{"formula": "CsRbSbF5", "sg": "Amm2", "case": "+0.8% biaxial strain in the (100) plane", "xc": "GGA-PBEsol", "lowest optical phonon frequency at Γ (imaginary shown as negative) [cm-1]": 20.32, "average high-frequency dielectric constant": 2.451, "orientationally averaged refractive index in the long-wavelength limit": 1.565}
{"formula": "LaRu2Ga2C", "sg": "#123", "xc": "r²SCAN+SOC", "ΔEf [eV atom⁻¹]": -0.50}
{"formula": "RbKRuO4", "sg": "P21/m", "xc": "r²SCAN", "me* at 9° from the ab-plane normal [m₀]": 19, "electron effective mass along a direction 9° from [100] [m₀]": 31, "electron m* (∥ b) [m₀]": 38}
{"formula": "Ti4S5", "sg": "#87", "xc": "GFN1-xTB (tight binding)", "lowest optical phonon frequency at Γ (imaginary shown as negative) [cm-1]": -26.04}
{"formula": "AgScTe2", "sg": "#10", "xc": "r²SCAN+rVV10", "pressure coefficient of the band gap dE_g/dP [meV/GPa]": -67.1, "calculated bandgap volume deformation potential αV [eV]": 3.05, "calculated dE_g^dir/d ln V [eV]": 1.95, "K [GPa]": 45.5}
{"formula": "InGaSe2I2", "sg": "#8", "xc": "LDA", "lowest optical phonon frequency at Γ (imaginary shown as negative) [cm-1]": 25.91}
{"formula": "TlTaO3", "sg": "R-3", "xc": "HSE", "volume per atom [A^3/atom]": 20.6}
{"formula": "Y3Au2Zn3", "sg": "#63", "xc": "r²SCAN", "N_4d(EF) of Y in states/(eV·Y atom)": 1.21, "N_5d(EF) of Au in states/(eV·Au atom)": 0.065, "N_3d(EF) of Zn in states/(eV·Zn atom)": 0.011}
{"formula": "Zn8Sn3GeO16", "sg": "Cm", "xc": "MACE-MPA-0 (machine-learned potential)", "volume per atom [A^3/atom]": 11.9}
{"formula": "Cu2HgSiSe2S2", "sg": "#42", "case": "vacancy on the S sublattice (VS)", "xc": "HSE", "(0/2+) transition level above the valence band [eV]": 0.31, "(0/2+) transition level below the conduction band [eV]": 1.01, "(-/0) acceptor level above the valence band [eV]": 1.28, "(-/0) acceptor level below the conduction band [eV]": 0.03}
{"formula": "MgScAg4", "sg": "#216", "xc": "PET-OMat-S (machine-learned potential)", "volume per atom [A^3/atom]": 19.8}
{"formula": "I4/mcm TiSb2(101) on Pnma Ru2Si(001)", "xc": "r²SCAN+rVV10", "work per unit area to separate the interface into two free surfaces [J/m^2]": 2.52, "shortest nearest-neighbor distance across the interface [angstrom]": 2.43, "ΔΦ (TiSb2 relative to Ru2Si) [eV]": -0.21}
{"formula": "La5AlS4", "sg": "#87", "xc": "r²SCAN+rVV10", "imaginary part of the dielectric constant due to interband transitions at 3 eV": 4.4, "imaginary part of the dielectric constant due to interband transitions at 5 eV": 4.5}
{"formula": "BaCaPd8B2", "sg": "#191", "xc": "r²SCAN", "5p-projected electron count per Ba site in the occupied bands": 6.0, "occupied Ba 5p band centre relative to EF [eV]": -12.89, "4d-projected electron count per Pd site in the occupied bands": 9.3, "occupied Pd 4d band centre relative to EF [eV]": -2.88, "2p-projected electron count per B site in the occupied bands": 2.4, "occupied B 2p band centre relative to EF [eV]": -4.50}
{"formula": "MnSn4Te5", "sg": "I4", "xc": "TM", "remark": "not the ground state", "calculated electronic gap between occupied and empty levels [eV]": 0.000}
{"formula": "Sr6GaN5", "sg": "#193", "case": "calculated at 600 K", "xc": "r²SCAN", "single-grain lattice thermal conductivity κl (a axis, 100 nm grain) [W/(m K)]": 1.5, "intragrain lattice thermal conductivity along b for a grain size of 100 nm [W/(m K)]": 1.5, "intragranular κ_lat along the c axis (grain size 100 nm) [W/(m K)]": 1.7}